Simulation summary

At the r2SCAN+rVV10 level, La2FeTe4 (P21/m) shows a unit cell volume (42 atoms) of 1225 Å³.
According to DFT (PBEsol), monoclinic Sc6InBAl4N12 (Cm, no. 8) has a unit cell volume of 587.3 Å³, a number of formula units Z of 2 and a volume per atom of 12.23 Å³.
At the DFT (r2SCAN) level, ScNiSi2 (Cmcm) shows a unit cell volume of 225.0 Å³ and a number of atoms in the cell of 16.
At the optB88-vdW level, tetragonal LaPdGa3 (I4mm, no. 107) shows a unit cell volume of 206.5 Å³, a number of formula units Z of 2 and a volume per atom of 20.65 Å³.
At the DFT (r2SCAN) level, rhombohedral Y3Ru4Sb (R-3m, no. 166) shows a unit cell volume (hexagonal axes) of 446.4 Å³ and a number of atoms in the cell of 24.
According to DFT (PBE), monoclinic Cu3Sb4S8 (Pm, no. 6) has a unit cell volume (Z = 1) of 340.8 Å³.
At the PET-MAD-S 1.6 (machine-learned potential) level, TaNb2Ge2 (P4/mbm) shows a unit cell volume of 165.6 Å³ and a number of formula units Z of 2.
According to DFT (r2SCAN), cubic PtIn4 (Im-3m, no. 229) has a unit cell volume (Z = 2) of 251.7 Å³.